Computed values

Compound  Symmetry  Method  Result
CaMnO3  Pnma, No. 62  harmonic phonons (r2SCAN, with PBEsol+U's Born charges)  first phonon band gap edge ratio from r2SCAN (upper/lower, 1 when there is no gap) 1.14; phonon zero-point energy computed with the r2SCAN functional 68.2 meV per atom; phonon entropy at 298 K calculated with r2SCAN 84.5 J/(mol K); harmonic heat capacity at 298 K by r2SCAN 95.0 J/(mol K); volumetric lattice heat capacity C_V/V at 298 K from r2SCAN harmonic phonons 3.08 MJ/(m³·K)
YCuSb2  P4/nmm, No. 129  r2SCAN, harmonic  first phonon band gap edge ratio from r2SCAN (upper/lower, 1 when there is no gap) 1; phonon zero-point energy computed with the r2SCAN functional 21.6 meV per atom; phonon entropy at 298 K calculated with r2SCAN 167.2 J/(mol K)